{"formula": "orthorhombic Ag2AsOF5", "sg": "Imm2", "xc": "TM", "V/N [Å3/atom]": 17}
{"formula": "CrB-type NiB", "xc": "DFT (r2SCAN)", "absolute value of the nuclear quadrupole coupling constant of boron [MHz]": 0.510, "position of the highest-frequency peak in the boron NQR spectrum [MHz]": 0.272}
{"formula": "monoclinic Cs2Li2PuS4", "sg": "C2/m", "xc": "r²SCAN+rVV10", "opposite-spin valence band edge below the VBM [eV]": 0.34, "onset of opposite-spin states above the bottom of the conduction band [eV]": 1.27}
{"formula": "MgZrZn3", "sg": "Cmcm", "xc": "DFT (r2SCAN)", "EFG tensor eigenvalue Vzz for Mg [×10²¹ V/m²]": -0.42, "asymmetry parameter η of the Mg EFG tensor": 0.34, "absolute value of the nuclear quadrupole coupling constant of magnesium [MHz]": 2.00, "position of the highest-frequency peak in the magnesium NQR spectrum [MHz]": 0.587, "EFG tensor eigenvalue Vzz for Zr [×10²¹ V/m²]": -12.1, "asymmetry parameter η of the Zr EFG tensor": 0.14}
{"formula": "hexagonal Co4RhNi", "sg": "P-6m2", "xc": "DFT-LDA", "orbital magnetic moment of the most magnetic element [μB]": 0.068, "Hill-averaged Poisson ratio": 0.294, "isotropic aggregate VP [km s⁻¹]": 6.483, "transverse acoustic velocity vT in polycrystalline form [km s⁻¹]": 3.504, "Debye temperature from elastic constants [K]": 527.9}
{"formula": "Ca2AlGe2", "sg": "C2/m", "xc": "DFT (r2SCAN)", "R(450 nm) [%]": 49, "R(550 nm) [%]": 47, "R(633 nm) [%]": 47, "R(650 nm) [%]": 47}
{"formula": "monoclinic Cu2AlGaTe4", "sg": "Pc", "case": "2/2 SL", "xc": "DFT (PBEsol)", "V/N [Å3/atom]": 27}
{"formula": "triclinic C15H15AsMoO3Si", "sg": "P-1", "xc": "r²SCAN+rVV10", "oxygen 2p occupation number per atom": 4.5, "centroid of the occupied O 2p PDOS (E_VBM = 0) [eV]": -6.10}
{"formula": "monoclinic SbSe", "sg": "C2/m", "case": "2D sheet, N = 2 layers", "xc": "r²SCAN+D3(BJ)", "mean NN distance [Å]": 2.659, "distance between the outermost atomic planes [Å]": 11.02, "average interlayer distance d [Å]": 7.101}
{"formula": "ZrPtAl", "sg": "P-62c", "xc": "DFT (r2SCAN)", "unscreened plasma energy ħω_pl [eV]": 2.1, "RMS Fermi speed [×10⁶ m/s]": 0.20, "Allen–Dynes logarithmically averaged phonon energy [meV]": 13, "λ-weighted rms phonon frequency √⟨ω²⟩ [meV]": 18, "λ⟨ω²⟩ [meV²]": 260, "phonon energy at 50% of the integrated e-ph coupling strength λ [meV]": 13}
{"formula": "tetragonal CaZrV2O8", "sg": "I-4m2", "case": "lithium incorporated on the calcium sublattice (Li_Ca), at the chemical potential limit most favorable to the defect", "xc": "r²SCAN with HSE06 band edges", "formation energy ΔEf with the Fermi level at the center of the bandgap [eV]": 1.19}
{"formula": "orthorhombic Zn4Se3Te", "sg": "Pmm2", "xc": "r²SCAN+rVV10", "softest optical mode frequency at q = 0 (negative if unstable) [cm⁻¹]": 52.83}
{"formula": "orthorhombic TaZn", "sg": "Cmme", "xc": "DFT (r2SCAN)", "EFG tensor eigenvalue Vzz for Ta [×10²¹ V/m²]": 6.19, "asymmetry parameter η of the Ta EFG tensor": 0.63, "absolute value of the nuclear quadrupole coupling constant of tantalum [MHz]": 475, "position of the highest-frequency peak in the tantalum NQR spectrum [MHz]": 97.5, "EFG tensor eigenvalue Vzz for Zn [×10²¹ V/m²]": -3.13, "asymmetry parameter η of the Zn EFG tensor": 0.26}
{"formula": "orthorhombic Y4Ni3Ge", "sg": "Pmm2", "xc": "DFT (r2SCAN)", "elastic constant C44 [GPa]": 30.5, "elastic constant C55 [GPa]": 21.5, "elastic constant C66 [GPa]": 40.1}
{"formula": "monoclinic ScAs3S6", "sg": "P21/m", "case": "oxygen incorporated on the sulfur sublattice (O_S) (site 2 of 6), 1/24 substitution", "xc": "r²SCAN+D3(BJ)-ATM", "remark": "doubtful: it includes the strain energy of another functional's geometry", "energy of substitution [eV]": -1.0}
{"formula": "monoclinic RbCdScS3", "sg": "P21/m", "xc": "r²SCAN+rVV10 shifted to the HSE06 gap", "direct absorption onset at α = 1 μm⁻¹ [eV]": 3.49, "computed absorption onset relative to the band gap [eV]": 0.29, "direct absorption onset at α = 10 μm⁻¹ [eV]": 3.71, "direct optical absorption coefficient α at λ = 589 nm [per μm]": 0.00, "theoretical maximum power conversion efficiency of a 0.5 μm thick solar cell from direct absorption [%]": 1.4}
{"formula": "cubic Sc12Co6Ru", "sg": "Im-3", "xc": "DFT (r2SCAN)", "net spin moment [Bohr magnetons per atom]": 0.1}
{"formula": "hexagonal Nd3TiSb5", "sg": "P63/mcm", "xc": "r²SCAN+rVV10", "first-neighbor distance r(Ti–Sb) [Å]": 2.84, "shortest Sb–Sb bond length [Å]": 3.10, "first-neighbor distance r(Nd–Sb) [Å]": 3.17}
{"formula": "hexagonal diamond Si", "case": "-2% (11-20) biaxial strain", "xc": "DFT-LDA", "softest optical mode frequency at q = 0 (negative if unstable) [cm⁻¹]": 80.55}
{"formula": "orthorhombic Ba4RuIr2O10", "sg": "Cmc21", "xc": "DFT (r2SCAN)", "elastic constant C44 [GPa]": 47.6, "elastic constant C55 [GPa]": 45.1, "elastic constant C66 [GPa]": 38.6}
{"formula": "orthorhombic Sr5Ga2N4", "sg": "Cmce", "case": "300 K", "xc": "DFT (r2SCAN)", "percentage ratio of third-order to harmonic forces under classical thermal sampling": 21, "percent of heat-carrying phonon scattering due to four-phonon processes": 9, "Wigner coherence term as a percentage of total κL": 8}
{"formula": "tetragonal Mn2Rh4GaAl", "sg": "P4/mmm", "xc": "DFT (r2SCAN)", "rigidity modulus [GPa]": 89.3, "elastic modulus (E) [GPa]": 233, "Poisson ratio (ν)": 0.30, "density ρ [g/cc]": 9.42, "incompressibility K [GPa]": 199, "elastic anisotropy (universal index)": 0.63}
{"formula": "monoclinic FePdAs", "sg": "P21/m", "xc": "DFT (r2SCAN)", "arsenic 4p occupation number per atom": 3.7, "centre of gravity of the occupied As 4p states with respect to the Fermi energy [eV]": -4.58}
{"formula": "triclinic C11H18EuI2N4O3", "sg": "P-1", "xc": "r²SCAN+rVV10", "opposite-spin valence band edge below the VBM [eV]": 1.84, "onset of opposite-spin states above the bottom of the conduction band [eV]": 0.19}